Calculated properties

According to r2SCANh, monoclinic Ba3Mg2As4 (No. 12) has a conventional cell volume of 534.7 Å³, a number of atoms in the cell of 18 and a volume per atom of 29.71 Å³.
According to hybrid DFT (HSE06), hexagonal Sn2CGe (No. 186) has a cell volume V of 174.8 Å³ and a number of atoms in the cell of 8.
According to r2SCAN+rVV10, rhombohedral In2S (No. 166) has a volume of the conventional unit cell (hexagonal axes, 18 atoms) of 443.0 Å³ and a volume per atom of 24.61 Å³.
At the revPBE level, monoclinic InCl3 (No. 12) (remark: it relaxed far from the starting structure) shows a volume of the unit cell of 624.8 Å³ and a number of atoms in the cell of 16.